Crystal, Symmetry, Functional, Remark, Result
Ag2HgGeSe3S, Cm, r2SCAN+SOC, "The undoped crystal's own electrons and holes change the coefficient by 10 μV/K or more up to 10¹⁹ per cm³ at 600 K and up to 10²⁰ at 900 K, and the second set's often at heavier doping and lower temperature too. Those values, of which some even have their sign reversed, hang on the gap, and on giving electrons and holes the same relaxation time. r2SCAN usually makes a gap too narrow. HSE06 gives these bands a gap of 0.82 eV", intrinsic conductivity normalised by the scattering time τ along the axis of highest σ at 300 K 0.0043 ×10¹⁸ per Ω m s; intrinsic conductivity normalised by the scattering time τ along the axis of highest σ at 600 K 0.26 ×10¹⁸ per Ω m s; intrinsic conductivity normalised by the scattering time τ along the axis of highest σ at 900 K 1.3 ×10¹⁸ per Ω m s; undoped σ/τ along the second-best conducting axis at 300 K 0.0026 ×10¹⁸ per Ω m s; undoped σ/τ along the second-best conducting axis at 600 K 0.17 ×10¹⁸ per Ω m s; undoped σ/τ along the second-best conducting axis at 900 K 0.84 ×10¹⁸ per Ω m s
MgZnTe2, Pnma, r2SCAN+rVV10, -, absolute value of the nuclear quadrupole coupling constant of zinc 4.47 MHz; maximum zinc nuclear quadrupole resonance (NQR) frequency 1.25 MHz